DFT results

With r2SCAN, we obtain for TaSi [Pnma] a conventional cell volume of 121.3 Å³ and a number of formula units Z of 4.

Calculations on Zn7S5Se2 [C2/m] with MACE-MPA-0 (machine-learned potential) yield a conventional cell volume of 486.4 Å³, a number of atoms in the cell of 28 and a volume per atom of 17.37 Å³.

Calculations on AuAgSn3 [C2] with PBEsol yield a conventional cell volume of 473.3 Å³ and a number of atoms in the cell of 20.

With r2SCAN, we obtain for Sc4RuZn [P4/mmm] a conventional cell volume of 122.4 Å³, a number of atoms in the cell of 6 and a volume per atom of 20.40 Å³.

With SevenNet-0+D3(BJ) (machine-learned potential), we obtain for NaCuIn2Se4 [Aem2] a conventional cell volume of 873.0 Å³, a number of atoms in the cell of 32 and a volume per atom of 27.28 Å³.

Calculations on V3PtB4 [Pmmm] with SG4 yield a conventional cell volume (8 atoms) of 74.17 Å³ and a volume per atom of 9.272 Å³.

Calculations on Ca4S3 [R-3m] with r2SCAN+rVV10 yield a conventional cell volume (hexagonal axes, 21 atoms) of 540.8 Å³.

With PBE+D3(BJ), we obtain for RbKBrI [P4/mmm] a conventional cell volume of 170.0 Å³ and a number of formula units Z of 1.